crystal  space group  case  method  result
Zn3NbTi2  P4/mmm, tetragonal  vanadium at the Ti position, 1 in 8  DFT-PBEsol  substitutional energy 0.51 eV
LaCu0.875Al0.125O3  R-3c, rhombohedral  substitutionally disordered alloy  DFT (r2SCAN)  mixing enthalpy 9.7 meV per atom; ΔH_mix/[x(1 − x)] 0.444 eV per shared site; net spin moment ms 0.00 μB per atom; ρ 7.15 g cm⁻³; relative volume deviation from Vegard's law 0.1 %